1. tetragonal Yb2AlSbO6 (I4/m, no. 87): r²SCAN formation energy -2.70 eV per atom
2. Sc2S3 (C2/m), P on S's site, site 8j at 0.25 0.34 0.76: r2SCAN with HSE06 band edges emission width at 300 K (electron capture at charge 0) 0.40 eV
3. (SnO2)0.47(ZnO)0.3(ZrO2)0.23 glass: r2SCAN+rVV10 (remark: a learned potential made the glass) harmonic heat capacity (100 K) 0.177 J/(g K), harmonic heat capacity (150 K) 0.265 J/(g K), harmonic heat capacity (200 K) 0.333 J/(g K), harmonic heat capacity (250 K) 0.383 J/(g K), harmonic heat capacity (300 K) 0.419 J/(g K), harmonic heat capacity (400 K) 0.464 J/(g K)
4. Hg0.5625Mg0.4375Se0.125Te0.875/Hg0.3125Cd0.6875S0.0625Te0.9375 on CdTe(001): HSE06 + SOC electron barrier from the first layer into the second -0.098 eV, hole barrier from the first layer into the second -0.132 eV, calculated first layer's gap 0.858 eV, calculated second layer's gap 0.629 eV